Simulation summary

When Ag (001) on a S-ended Ti2SC (0001) (211 MAX type) substrate is calculated with r2SCAN+rVV10, the interfacial work of separation is 1.66 J/m², the work of adhesion W_ad (at most 2γ_metal) is 1.66 J/m², the contact angle θ is 74 degrees and the interfacial distance is 2.40 Å.
We ran HSE on double perovskite Sr2AlTaO6 (space group Fm-3m) and found that its computed energy gap is 5.3 eV.
When neutral V_Sb in Ni2CeSb2 (space group P4/nmm) (2b position, fractional coordinates (0.75, 0.25, 0.5), antimony-rich conditions) is calculated with r²SCAN, the ΔE_f is 1.5 eV.
We ran r²SCAN on InZr2C (space group R3m) (lattice fixed to that of Nb2InC) and found that its average nearest-neighbor distance ⟨d_NN⟩ is 2.410 Å and its Zr-site bond length averaged over the 3 nearest neighbours is 2.214 Å.
When Mg5Pt2AgIn2 (space group P4/mbm) is calculated with r²SCAN, the spectral extent of optical hyperbolicity is 0.00 eV and the mean imaginary part of the interband dielectric function from 800 to 2500 nm is 70.
When Ti4NbMo3C4 (space group R3m) is calculated with r²SCAN, the volume per atom is 13 Å³/atom.
We ran r²SCAN on Ta3HfCa4N8 (space group R-3m) and found that its C11 is 429 GPa, its C12 is 96.6 GPa, its C13 is 100 GPa, its C33 is 398 GPa, its C44 is 147 GPa and its C14 is -17.3 GPa.
We ran r2SCAN+rVV10 on Cd2Rb2TeSe2 (space group C2/m) and found that its Te 5p PDOS per atom integrated over occupied states is 5.3, its occupied Te 5p band center relative to the valence band maximum is -1.59 eV, its Se 4p PDOS per atom integrated over occupied states is 5.2 and its occupied Se 4p band center relative to the valence band maximum is -2.69 eV.
We ran PET-OMat-S (machine-learned potential) on NiPtCoSi3 (space group Pmm2) (remark: doubtful: it relaxed to a cell whose proportions differ from the given one's by over 8%) and found that its volume per atom is 14 Å³/atom.
When amorphous Si56Ge36Ca8 oxide is calculated with r2SCAN+rVV10 (remark: a learned potential made the glass), the constant-volume specific heat (harmonic approximation, 100 K) is 0.244 J g⁻¹ K⁻¹, the constant-volume specific heat (harmonic approximation, 150 K) is 0.368 J g⁻¹ K⁻¹, the constant-volume specific heat (harmonic approximation, 200 K) is 0.469 J g⁻¹ K⁻¹, the constant-volume specific heat (harmonic approximation, 250 K) is 0.551 J g⁻¹ K⁻¹, the constant-volume specific heat (harmonic approximation, 300 K) is 0.618 J g⁻¹ K⁻¹ and the constant-volume specific heat (harmonic approximation, 400 K) is 0.718 J g⁻¹ K⁻¹.
When holes in InZnAgTe3 (space group Cm) is calculated with r2SCAN+SOC (remark: The undoped crystal's own electrons and holes change the coefficient by 10 μV/K or more up to 10¹⁸ per cm³ at 600 K and up to 10¹⁹ at 900 K, and the second set's often at heavier doping and lower temperature too. Those values hang on the gap, and on giving electrons and holes the same relaxation time. r2SCAN usually makes a gap too narrow. HSE06 gives these bands a gap of 0.87 eV), the peak thermoelectric power factor per relaxation time at 300 K for a thermopower magnitude of 100 μV/K or more is 6.8 ×10¹⁰ W/(m K² s).
When Fd-3m Ge(110) on Fddd Ag2SO4(011) is calculated with r2SCAN+rVV10, the interfacial work of separation is 1.15 J/m², the d_min (film–substrate) is 1.95 Å and the interface dipole potential step ΔV is 0.420 eV.
We ran r2SCAN+U on the calcite-type nickel carbonate (01-18) surface (O termination above NiCO) and found that its γ_surf is 0.9 J/m².
We ran r²SCAN on Chevrel-phase PuMo6Se8 (space group R-3) and found that its Mo–Se nearest-neighbor distance is 2.52 Å and its Pu–Se nearest-neighbor distance is 2.88 Å.
We ran r²SCAN on AlCr3Nb2 (space group R-3m) and found that its shear modulus is 94.2 GPa, its Young's modulus of elasticity is 247 GPa, its Poisson ratio (ν) is 0.31, its ρ is 7.23 g cm⁻³, its bulk modulus is 214 GPa and its universal elastic anisotropy index is 0.29.
When AlCu4Sc5 (space group P4/mmm) is calculated with r²SCAN, the incompressibility is 92 GPa.